Within r²SCAN, HfTcSi2 in Pbam is found to have a magnetic moment of 0.00 μB/formula unit.

NaLiCoSnO4 in P2/m was studied in HISS (remark: another spin order may be lower), where its magnetic moment equals 3.00 μB/formula unit.

Within PBEsol+U, MnO in Cmc2_1 is found to have a magnetic moment of 0.00 μB/formula unit.

Within r2SCAN+rVV10, Tl9SmTe6 in I4/m (remark: 4f moments left out) is found to have a magnetic moment of 0.00 μB/formula unit.

Within r²SCAN, LaAuSn in Pnma is found to have a magnetic moment of 0.00 μB/formula unit.

CuBe2AlS4 in Pmn2_1 was studied in r²SCAN, where its magnetic moment equals 0.00 μB/formula unit.

Within r²SCAN, Bi2NiGaO6 in R3 is found to have a magnetic moment of 0.00 μB/formula unit.

LaFeGeSi in Cmcm was studied in r²SCAN (remark: the magnetic order is undecided), where its magnetic moment equals 0.00 μB/formula unit.